NiAs-type CrTe (P6₃/mmc)
functional: PBEsol
orbital moment of the most magnetic element: 0.008 Bohr magnetons

Fe₆CN₂ (P-31m)
functional: PBEsol
orbital moment of the most magnetic element: 0.016 Bohr magnetons
Poisson's ratio νH in the Hill approximation: 0.345
longitudinal sound velocity vl (polycrystalline): 7.122 km s⁻¹
polycrystalline transverse sound velocity: 3.460 km s⁻¹
Debye temperature from elastic constants: 555.3 K

NiIrMnV (Pmmm), cell parameters taken from VMnIrRh
functional: PBEsol
remark: doubtful
orbital moment of the most magnetic element: 0.015 Bohr magnetons